Computed values

We ran PET-OMAD-S (machine-learned potential) on NbSi4C5 in I-4m2 and found that its lowest Γ-point phonon frequency excluding acoustic modes (imaginary reported as negative) is 126.2 cm^-1, its mean linear thermal expansivity at 300 K is 1.801 ppm/K, its Grüneisen parameter at 300 K is 0.489, its Cp (300 K) is 151.7 J/(mol K) and its entropy S at T = 298.15 K is 123.1 J/(mol K).
When Sr2In3Bi3 in Pmmm is calculated with r2SCAN+rVV10, the energy above the convex hull is 72 meV/atom, the cohesive energy E_c is 2.93 eV per atom, the DOS at E_F is 0.37 per eV per atom, the bare Sommerfeld coefficient is 7.04 mJ/(mol K²), the crystal density is 7.92 g/cc and the formation enthalpy with spin-orbit coupling is -0.507 eV per atom.
When Ta2Ti3C4 in C2/m is calculated with r2SCAN, the phonon contribution to the entropy (T = 50 K) is 6.3 J/(mol K), the phonon contribution to the entropy (T = 100 K) is 30.6 J/(mol K), the phonon contribution to the entropy (T = 200 K) is 91.8 J/(mol K), the phonon contribution to the entropy (T = 298 K) is 148.5 J/(mol K), the phonon contribution to the entropy (T = 600 K) is 278.1 J/(mol K) and the phonon contribution to the entropy (T = 1000 K) is 386.1 J/(mol K).
We ran r2SCAN on Zn6PtRh5 in Cmmm and found that its energy above the convex hull is 2 meV/atom, its cohesive energy E_c is 3.96 eV per atom, its DOS at E_F is 0.40 per eV per atom, its bare Sommerfeld coefficient is 11.2 mJ/(mol K²), its crystal density is 11.37 g/cc and its formation enthalpy with spin-orbit coupling is -0.479 eV per atom.
When Sr3Ag7In2 in R-3m is calculated with r2SCAN, the energy above the convex hull is 82 meV/atom, the cohesive energy E_c is 2.76 eV per atom, the DOS at E_F is 0.52 per eV per atom, the bare Sommerfeld coefficient is 14.8 mJ/(mol K²) and the crystal density is 7.28 g/cc.
We ran r2SCAN+rVV10 on Y2ThUAs4 in P2/m and found that its energy above the convex hull is 3 meV/atom, its cohesive energy E_c is 5.77 eV per atom, its DOS at E_F is 0.30 per eV per atom, its bare Sommerfeld coefficient is 5.76 mJ/(mol K²), its crystal density is 7.77 g/cc and its formation enthalpy with spin-orbit coupling is -1.605 eV per atom.
When Mo3AsP2 in R32 is calculated with PBEsol, the mean linear thermal expansivity at 300 K is 5.577 ppm/K, the Grüneisen parameter at 300 K is 1.490, the Cp (300 K) is 132.48 J/(mol K) and the entropy S at T = 298.15 K is 136.50 J/(mol K).
When Fe2La3P2N3 in I4/mmm is calculated with r2SCAN, the energy above the convex hull is 0.0 meV/atom, the cohesive energy E_c is 5.49 eV per atom, the DOS at E_F is 0.18 per eV per atom, the bare Sommerfeld coefficient is 4.2 mJ/(mol K²) and the crystal density is 6.83 g/cc.
We ran r2SCAN on BiBO3 in P21/c and found that its phonon contribution to the entropy (T = 50 K) is 12.0 J/(mol K), its phonon contribution to the entropy (T = 100 K) is 34.5 J/(mol K), its phonon contribution to the entropy (T = 200 K) is 73.0 J/(mol K), its phonon contribution to the entropy (T = 298 K) is 103.5 J/(mol K), its phonon contribution to the entropy (T = 600 K) is 171.0 J/(mol K) and its phonon contribution to the entropy (T = 1000 K) is 228.5 J/(mol K).
We ran r2SCAN on Rh5Ni2Cr in I4/mmm and found that its energy above the convex hull is 25 meV/atom, its cohesive energy E_c is 5.05 eV per atom, its DOS at E_F is 1.01 per eV per atom, its bare Sommerfeld coefficient is 18.96 mJ/(mol K²) and its crystal density is 10.96 g/cc.
We ran PBEsol+DMFT on ordered Ba0.5Ca0.5NbB4 in Immm and found that its Sommerfeld parameter γ is 5.370 mJ/(mol K²).
We ran r2SCAN+rVV10 on Ca11Sb10 in I4/mmm and found that its energy above the convex hull is 11 meV/atom, its cohesive energy E_c is 3.62 eV per atom, its DOS at E_F is 0.25 per eV per atom, its bare Sommerfeld coefficient is 12.2 mJ/(mol K²), its crystal density is 4.47 g/cc and its formation enthalpy with spin-orbit coupling is -1.128 eV per atom.
When PtRhSb2 in P-3m1 is calculated with r2SCAN, the energy above the convex hull is 2 meV/atom, the cohesive energy E_c is 4.53 eV per atom, the DOS at E_F is 0.45 per eV per atom, the bare Sommerfeld coefficient is 4.20 mJ/(mol K²), the crystal density is 11.28 g/cc and the formation enthalpy with spin-orbit coupling is -0.459 eV per atom.
We ran r2SCAN on Ru3Sc2Y in P4/mmm and found that its energy above the convex hull is 34 meV/atom, its cohesive energy E_c is 5.62 eV per atom, its DOS at E_F is 0.77 per eV per atom, its bare Sommerfeld coefficient is 10.86 mJ/(mol K²) and its crystal density is 7.71 g/cc.
We ran r2SCAN on YbAl2Si2 in P-3m1 and found that its energy above the convex hull is 0.0 meV/atom, its cohesive energy E_c is 4.11 eV per atom, its DOS at E_F is 0.39 per eV per atom, its bare Sommerfeld coefficient is 4.55 mJ/(mol K²), its crystal density is 4.68 g/cc and its formation enthalpy with spin-orbit coupling is -0.404 eV per atom.
When Cu2GeS3 in Cmc21 is calculated with r2SCAN, the phonon contribution to the entropy (T = 50 K) is 19.8 J/(mol K), the phonon contribution to the entropy (T = 100 K) is 60.0 J/(mol K), the phonon contribution to the entropy (T = 200 K) is 130.8 J/(mol K), the phonon contribution to the entropy (T = 298 K) is 182.4 J/(mol K), the phonon contribution to the entropy (T = 600 K) is 281.4 J/(mol K) and the phonon contribution to the entropy (T = 1000 K) is 356.4 J/(mol K). When Cu2GeS3 (Cc) is measured, the standard entropy is 189 J/(mol K) (298 K, EMF).
When ZrRu2Zn in P4/mmm is calculated with r2SCAN, the energy above the convex hull is 81 meV/atom, the cohesive energy E_c is 5.28 eV per atom, the DOS at E_F is 0.85 per eV per atom, the bare Sommerfeld coefficient is 8.00 mJ/(mol K²) and the crystal density is 9.78 g/cc.
We ran PBEsol+DMFT on CsCl-type GaCo and found that its Sommerfeld parameter γ is 3.744 mJ/(mol K²).
We ran PBEsol+DMFT on Cu3V in Fm-3m and found that its Sommerfeld parameter γ is 10.988 mJ/(mol K²).
When SrSbF5 in Pbcm is calculated with r2SCAN, the phonon contribution to the entropy (T = 50 K) is 23.1 J/(mol K), the phonon contribution to the entropy (T = 100 K) is 67.2 J/(mol K), the phonon contribution to the entropy (T = 200 K) is 145.6 J/(mol K), the phonon contribution to the entropy (T = 298 K) is 203.7 J/(mol K), the phonon contribution to the entropy (T = 600 K) is 317.1 J/(mol K) and the phonon contribution to the entropy (T = 1000 K) is 404.6 J/(mol K).
We ran r2SCAN on AlCuZr2 in P4/mmm and found that its energy above the convex hull is 64 meV/atom, its cohesive energy E_c is 5.03 eV per atom, its DOS at E_F is 0.55 per eV per atom, its bare Sommerfeld coefficient is 5.12 mJ/(mol K²) and its crystal density is 6.28 g/cc.
When PdNi2Si4 in R-3m is calculated with r2SCAN, the energy above the convex hull is 23 meV/atom, the cohesive energy E_c is 5.00 eV per atom, the DOS at E_F is 0.24 per eV per atom, the bare Sommerfeld coefficient is 3.99 mJ/(mol K²) and the crystal density is 5.88 g/cc.
When chalcopyrite MgSiAs2 in I-42d is calculated with first-order quasi-harmonic phonons in HSE06 (with r2SCAN's k-mesh correction), the average linear thermal expansion coefficient at 300 K (HSE06) is 4.5 ppm/K, the average linear CTE (300–1000 K, HSE06) is 5.3 ppm/K, the average Grüneisen parameter at 300 K (HSE06) is 0.55, the isochoric temperature derivative of pressure at 300 K from the HSE06 hybrid functional is 0.86 MPa/K, the HSE06 bulk modulus (Reuss average) at 300 K is 63.7 GPa and the HSE06 isobaric heat capacity at 300 K is 88.8 J/(mol K).
We ran r2SCAN on La8C3N in P63mc and found that its energy above the convex hull is 72 meV/atom, its cohesive energy E_c is 5.28 eV per atom, its DOS at E_F is 0.49 per eV per atom, its bare Sommerfeld coefficient is 13.8 mJ/(mol K²) and its crystal density is 6.11 g/cc.
When Al5Cu5Ba2 in Amm2 is calculated with r2SCAN, the energy above the convex hull is 21 meV/atom, the cohesive energy E_c is 3.73 eV per atom, the DOS at E_F is 0.31 per eV per atom, the bare Sommerfeld coefficient is 8.9 mJ/(mol K²) and the crystal density is 5.27 g/cc.
We ran r2SCAN on ZrO2 in P42/nmc (at 10 GPa) and found that its lowest Γ-point phonon frequency excluding acoustic modes (imaginary reported as negative) is 155.6 cm^-1, its mean linear thermal expansivity at 300 K is 7.239 ppm/K, its basal-plane linear expansion coefficient α_⊥ at 300 K is 6.606 ppm/K, its c-axis coefficient of thermal expansion (CTE) at 300 K is 8.503 ppm/K, its Grüneisen parameter at 300 K is 1.827 and its Cp (300 K) is 55.53 J/(mol K). When ZrO2 (tetragonal (Y-TZP), P42/nmc) at ambient pressure is measured, the linear thermal expansion coefficient is 10 10⁻⁶/K (ceramic, yttria-stabilised). When ZrO2 (tetragonal, P42/nmc) at ambient pressure is measured, the linear thermal expansion coefficient is 10 10⁻⁶/K (ceramic, yttria-stabilised (Y-TZP)), the linear thermal expansion coefficient is 11.4 10⁻⁶/K (along c, yttria-stabilised) and the heat capacity is 51.6 J/(mol K) (ceramic, 298 K).
We ran PBEsol+DMFT on Mn4Co3Fe2 in C2/m and found that its Sommerfeld parameter γ is 57.357 mJ/(mol K²).
We ran r2SCAN on a-Fe0.54Co0.18Ta0.18B0.1 (remark: a learned potential made the glass) and found that its vibrational entropy S_vib at 300 K is 3.54 k_B per atom and its E_ZPE is 40.5 meV/atom.
We ran r2SCAN on AlPtRhHf in I-4m2 and found that its energy above the convex hull is 111 meV/atom, its cohesive energy E_c is 6.35 eV per atom, its DOS at E_F is 0.16 per eV per atom, its bare Sommerfeld coefficient is 1.52 mJ/(mol K²), its crystal density is 13.28 g/cc and its formation enthalpy with spin-orbit coupling is -1.081 eV per atom.
We ran r2SCAN on In6Ba11O3 in I4/mcm and found that its phonon contribution to the entropy (T = 50 K) is 220 J/(mol K), its phonon contribution to the entropy (T = 100 K) is 476 J/(mol K), its phonon contribution to the entropy (T = 200 K) is 790 J/(mol K), its phonon contribution to the entropy (T = 298 K) is 982 J/(mol K), its phonon contribution to the entropy (T = 600 K) is 1326 J/(mol K) and its phonon contribution to the entropy (T = 1000 K) is 1580 J/(mol K).
When MoNbSi4 in P2 is calculated with r2SCAN, the energy above the convex hull is 29 meV/atom, the cohesive energy E_c is 5.60 eV per atom, the DOS at E_F is 0.28 per eV per atom, the bare Sommerfeld coefficient is 3.96 mJ/(mol K²) and the crystal density is 5.99 g/cc.
When SnY2Sb in Cmcm is calculated with r2SCAN+rVV10, the energy above the convex hull is 14 meV/atom, the cohesive energy E_c is 4.87 eV per atom, the DOS at E_F is 0.35 per eV per atom, the bare Sommerfeld coefficient is 3.28 mJ/(mol K²), the crystal density is 6.10 g/cc and the formation enthalpy with spin-orbit coupling is -1.136 eV per atom.